Computed values

compound; space group; functional; result
Ti2FeRh5; Pbam; r2SCAN; "E above hull 5 meV atom⁻¹; crystal binding energy relative to isolated atoms 5.80 eV per atom; DOS(E_F) 0.62 per eV per atom; unenhanced Sommerfeld coefficient γ 11.60 mJ/(mol K²); theoretical density 9.93 g/cm^3"
MgSc2S3; Pnma; r2SCAN; "E above hull 67 meV atom⁻¹; crystal binding energy relative to isolated atoms 5.01 eV per atom; DOS(E_F) 0.36 per eV per atom; unenhanced Sommerfeld coefficient γ 5.10 mJ/(mol K²); theoretical density 3.29 g/cm^3"
half-Heusler MgAuSn; F-43m, cubic; r2SCAN; "E above hull 0.0 meV atom⁻¹; crystal binding energy relative to isolated atoms 3.27 eV per atom; DOS(E_F) 0.33 per eV per atom; unenhanced Sommerfeld coefficient γ 2.34 mJ/(mol K²); theoretical density 8.46 g/cm^3; E_form (SOC) -0.496 eV per atom"
Y3AgAu2Zn2In; Amm2, orthorhombic; r2SCAN; "E above hull 7 meV atom⁻¹; crystal binding energy relative to isolated atoms 3.72 eV per atom; DOS(E_F) 0.62 per eV per atom; unenhanced Sommerfeld coefficient γ 13.23 mJ/(mol K²); theoretical density 8.75 g/cm^3; E_form (SOC) -0.693 eV per atom"
Rh3B; Imm2, orthorhombic; r2SCAN; "E above hull 62 meV atom⁻¹; crystal binding energy relative to isolated atoms 5.80 eV per atom; DOS(E_F) 1.08 per eV per atom; unenhanced Sommerfeld coefficient γ 10.20 mJ/(mol K²); theoretical density 10.9 g/cm^3"
Ti2RhGa2; P4/mbm; r2SCAN; "E above hull 78 meV atom⁻¹; crystal binding energy relative to isolated atoms 4.72 eV per atom; DOS(E_F) 0.69 per eV per atom; unenhanced Sommerfeld coefficient γ 8.15 mJ/(mol K²); theoretical density 7.30 g/cm^3"
Cu2IrIn; P4/mmm, tetragonal; r2SCAN; "E above hull 56 meV atom⁻¹; crystal binding energy relative to isolated atoms 4.38 eV per atom; DOS(E_F) 0.28 per eV per atom; unenhanced Sommerfeld coefficient γ 2.64 mJ/(mol K²); theoretical density 12.62 g/cm^3; E_form (SOC) -0.044 eV per atom"
Nb6RhC4; Cmcm, orthorhombic; r2SCAN; "E above hull 31 meV atom⁻¹; crystal binding energy relative to isolated atoms 7.40 eV per atom; DOS(E_F) 0.40 per eV per atom; unenhanced Sommerfeld coefficient γ 10.3 mJ/(mol K²); theoretical density 8.22 g/cm^3"
Sc3Ni2RhSn3; P-62m, hexagonal; r2SCAN; "E above hull 15 meV atom⁻¹; crystal binding energy relative to isolated atoms 4.80 eV per atom; DOS(E_F) 0.36 per eV per atom; unenhanced Sommerfeld coefficient γ 7.56 mJ/(mol K²); theoretical density 7.27 g/cm^3; E_form (SOC) -0.727 eV per atom"
CaMg2Au4Ga; R-3m; r2SCAN; "E above hull 115 meV atom⁻¹; crystal binding energy relative to isolated atoms 3.29 eV per atom; DOS(E_F) 0.33 per eV per atom; unenhanced Sommerfeld coefficient γ 6.16 mJ/(mol K²); theoretical density 10.1 g/cm^3; E_form (SOC) -0.536 eV per atom"
Ba3AsBr2; Immm, orthorhombic; r²SCAN+rVV10; "E above hull 5 meV atom⁻¹; crystal binding energy relative to isolated atoms 4.02 eV per atom; DOS(E_F) 0.36 per eV per atom; unenhanced Sommerfeld coefficient γ 5.04 mJ/(mol K²); theoretical density 4.92 g/cm^3"
Ba6GaI5; C2/m, monoclinic; r²SCAN+rVV10; "E above hull 0.0 meV atom⁻¹; crystal binding energy relative to isolated atoms 3.42 eV per atom; DOS(E_F) 0.42 per eV per atom; unenhanced Sommerfeld coefficient γ 11.9 mJ/(mol K²); theoretical density 4.95 g/cm^3; E_form (SOC) -1.441 eV per atom"
Ni5Zn2Ge; I4/mmm; r2SCAN; "E above hull 35 meV atom⁻¹; crystal binding energy relative to isolated atoms 3.97 eV per atom; DOS(E_F) 0.53 per eV per atom; unenhanced Sommerfeld coefficient γ 10.00 mJ/(mol K²); theoretical density 9.11 g/cm^3"
LaNiRhZn; R3m, rhombohedral; r2SCAN; "E above hull 76 meV atom⁻¹; crystal binding energy relative to isolated atoms 4.36 eV per atom; DOS(E_F) 0.62 per eV per atom; unenhanced Sommerfeld coefficient γ 5.84 mJ/(mol K²); theoretical density 7.91 g/cm^3"
ZrAuGa2; P4/mmm; r2SCAN; "E above hull 1 meV atom⁻¹; crystal binding energy relative to isolated atoms 4.25 eV per atom; DOS(E_F) 0.33 per eV per atom; unenhanced Sommerfeld coefficient γ 3.12 mJ/(mol K²); theoretical density 10.17 g/cm^3; E_form (SOC) -0.567 eV per atom"
Ca2Tl2N; P-3m1, trigonal; r2SCAN; "E above hull 0.0 meV atom⁻¹; crystal binding energy relative to isolated atoms 3.30 eV per atom; DOS(E_F) 0.30 per eV per atom; unenhanced Sommerfeld coefficient γ 3.50 mJ/(mol K²); theoretical density 7.07 g/cm^3; E_form (SOC) -0.704 eV per atom"
Sr4PtN; C2/c, monoclinic; r2SCAN; "E above hull 108 meV atom⁻¹; crystal binding energy relative to isolated atoms 3.53 eV per atom; DOS(E_F) 0.48 per eV per atom; unenhanced Sommerfeld coefficient γ 6.78 mJ/(mol K²); theoretical density 5.13 g/cm^3; E_form (SOC) -0.570 eV per atom"
Y2Mo3Ge4; Pnma, orthorhombic; r2SCAN; "E above hull 0.0 meV atom⁻¹; crystal binding energy relative to isolated atoms 5.09 eV per atom; DOS(E_F) 0.30 per eV per atom; unenhanced Sommerfeld coefficient γ 6.30 mJ/(mol K²); theoretical density 7.87 g/cm^3"
MnPt5Sb; P4/mmm, tetragonal; r2SCAN; "E above hull 0.0 meV atom⁻¹; crystal binding energy relative to isolated atoms 5.34 eV per atom; DOS(E_F) 0.42 per eV per atom; unenhanced Sommerfeld coefficient γ 6.86 mJ/(mol K²); theoretical density 16.21 g/cm^3; E_form (SOC) -0.415 eV per atom"
Pr2Co2Al; C2/c, monoclinic; r2SCAN; "E above hull 105 meV atom⁻¹; DOS(E_F) 0.74 per eV per atom; unenhanced Sommerfeld coefficient γ 8.70 mJ/(mol K²); theoretical density 6.84 g/cm^3; net non-4f magnetic moment 0.00 μB per formula unit"
NiPtAu2; R3m; r2SCAN; "E above hull 77 meV atom⁻¹; crystal binding energy relative to isolated atoms 4.28 eV per atom; DOS(E_F) 0.42 per eV per atom; unenhanced Sommerfeld coefficient γ 3.96 mJ/(mol K²); theoretical density 17.3 g/cm^3; E_form (SOC) 0.012 eV per atom"
Sr2RuZn6; P-3m1, trigonal; r2SCAN; "E above hull 91 meV atom⁻¹; crystal binding energy relative to isolated atoms 2.21 eV per atom; DOS(E_F) 0.48 per eV per atom; unenhanced Sommerfeld coefficient γ 10.26 mJ/(mol K²); theoretical density 6.21 g/cm^3"
SrCaAgGa; F-43m, cubic; r2SCAN; "E above hull 92 meV atom⁻¹; crystal binding energy relative to isolated atoms 2.72 eV per atom; DOS(E_F) 0.69 per eV per atom; unenhanced Sommerfeld coefficient γ 6.56 mJ/(mol K²); theoretical density 4.68 g/cm^3"
Mn2Pt9Cu; P4/mmm; r2SCAN; "E above hull 3 meV atom⁻¹; crystal binding energy relative to isolated atoms 5.51 eV per atom; DOS(E_F) 0.82 per eV per atom; unenhanced Sommerfeld coefficient γ 23.2 mJ/(mol K²); theoretical density 18.07 g/cm^3; E_form (SOC) -0.366 eV per atom"